| compound | symmetry | method | remark | calculated G0W0+BSE optical gap [eV] | observed |
|---|---|---|---|---|---|
| Sr$_3$Al$_2$O$_6$ | I4/mmm | G0W0 with the Bethe-Salpeter equation (from r2SCAN) | estimated for the indirect exciton, with the direct one at 3.93 eV | 3.73 | Sr3Al2O6 (Pa-3): band gap = 6.3 eV |